First-principles data

crystal & symmetry & functional & p-type pinning level above the valence band edge [eV] & n-type doping limit below the CBM [eV] \\
\hline
Ag2ZnIn2S5 & Cm & r2SCAN with HSE06 band edges & 0.13 & 0.13 \\